Simulation summary

In2AlAsSb2 [P3m1, No. 156]; PET-OMat-S (machine-learned potential); unit cell volume 192.0 Å³; number of atoms in the cell 6
Si2C3 [Imm2, No. 44]; rev-vdW-DF2; unit cell volume 207.8 Å³; number of formula units Z 4; volume per atom 10.39 Å³
Sr2ZrSnO6 [P4/mmm, No. 123]; PBEsol; unit cell volume (10 atoms) 136.9 Å³; volume per atom 13.69 Å³
CsLuSSe [R3m, No. 160]; LDA; unit cell volume (hexagonal axes, 12 atoms) 327.8 Å³
PdNiGe2 [P21/m, No. 11]; PBE; unit cell volume 121.3 Å³; number of formula units Z 2
ZnCoF6 [R-3]; r2SCAN+U; unit cell volume (hexagonal axes) 270.0 Å³; number of atoms in the cell 24; volume per atom 11.25 Å³
BaB2O3F2 [P21, No. 4]; r2SCAN; unit cell volume 175.0 Å³; number of formula units Z 2
TaWN [P4/nmm, No. 129]; PET-OMat-S (machine-learned potential); unit cell volume (Z = 2) 75.96 Å³; volume per atom 12.66 Å³
Ba2CoOsO6 [Fm-3m, No. 225]; SevenNet-0 (machine-learned potential); unit cell volume (Z = 4) 548.5 Å³
In8TeSSe6 [Cm, No. 8]; r2SCAN+D3(BJ); unit cell volume (32 atoms) 960.7 Å³
Rb2HgCl2F2 [I4/mmm, No. 139]; r2SCAN; unit cell volume 349.9 Å³; number of formula units Z 2
AgScTe2 [P-421m, No. 113]; HSE06; unit cell volume (Z = 2) 214.2 Å³
TaNiCu [P-6m2, No. 187]; r2SCAN; unit cell volume 39.49 Å³; number of atoms in the cell 3
InGa3N4 [Cm, No. 8]; r2SCANh; unit cell volume 196.3 Å³; number of formula units Z 2; volume per atom 12.27 Å³
TiNbCN [P3m1, No. 156]; PBEsol; unit cell volume 42.00 Å³; number of atoms in the cell 4; volume per atom 10.50 Å³
Nb7Ru [Im-3m, No. 229]; PBEsol; unit cell volume 269.2 Å³; number of formula units Z 2
PtS [P42/mmc, No. 131]; PBEsol; unit cell volume 73.20 Å³; number of formula units Z 2
CuPt2S4 [I41/amd, No. 141]; HSE06; unit cell volume 495.6 Å³; number of atoms in the cell 28; volume per atom 17.70 Å³
VNi3 [P63/mmc, No. 194]; r2SCAN; unit cell volume 87.14 Å³; number of atoms in the cell 8
La2Zn2CdGa2 [C2/m]; LDA; unit cell volume 296.1 Å³; number of atoms in the cell 14
HAlTeO5 [C2/c, No. 15]; PBEsol; unit cell volume 370.3 Å³; number of formula units Z 4
Hf2IrCu [Fm-3m]; r2SCAN+rVV10; unit cell volume 271.1 Å³; number of atoms in the cell 16; volume per atom 16.94 Å³
Li2CuW2O8 [P-1]; r2SCAN+U; unit cell volume (Z = 1) 139.0 Å³
CuAuSn [R-3m, No. 166]; PET-MAD-S 1.6 (machine-learned potential); unit cell volume (hexagonal axes, Z = 6) 344.1 Å³
WNbRuNi [P-1, No. 2]; r2SCAN+rVV10; unit cell volume (4 atoms) 56.90 Å³
RbKTe3 [Pmmn]; r2SCAN; unit cell volume 387.4 Å³; number of atoms in the cell 10
NbSeI [F-43m]; optB86b-vdW; unit cell volume (Z = 16) 1259 Å³; volume per atom 26.22 Å³
TbYIn2Al4 [P4/mmm, No. 123]; PBEsol; unit cell volume (Z = 1) 162.9 Å³
Cu6AlGe [P4/mmm]; PBEsol; unit cell volume 96.55 Å³; number of formula units Z 1
AgCuFe2O4 [P-6m2, No. 187]; PET-OMat-S (machine-learned potential); unit cell volume (Z = 1) 90.24 Å³; volume per atom 11.28 Å³
Bi3AlN4 [P-43m, No. 215]; PBE; unit cell volume (Z = 1) 145.4 Å³
LiAgTe [F-43m, No. 216]; r2SCAN; unit cell volume 287.6 Å³; number of atoms in the cell 12